{"formula": "CaLaGa3S7", "sg": "P21", "xc": "DFT (r2SCAN)", "remark": "signs depend on the cell's orientation", "electronic contribution to the Pockels coefficient r63 [pm/V]": 0.25, "electronic contribution to the Pockels coefficient r52 [pm/V]": 0.25, "electronic contribution to the Pockels coefficient r32 [pm/V]": -0.34, "electronic contribution to the Pockels coefficient r43 [pm/V]": -0.34, "electronic contribution to the Pockels coefficient r12 [pm/V]": 0.06, "electronic contribution to the Pockels coefficient r22 [pm/V]": 0.45}
{"formula": "CaMg2Pd3", "sg": "P4/mmm", "xc": "DFT (LDA)", "remark": "doubtful: it includes the strain energy of another functional's geometry", "E_f [eV per atom]": -0.66}
{"formula": "Na3GaCr2S6", "sg": "C2/m", "xc": "DFT (r2SCAN)", "valence-band separation Ev1 − Ev2 within the VBM spin channel [eV]": 0.00}
{"formula": "Cs3BaNi2F9", "sg": "P-3m1", "xc": "hybrid DFT (HSE06)", "maximum absolute local magnetic moment on Ni (atomic-sphere integration) [μ_B]": 1.76}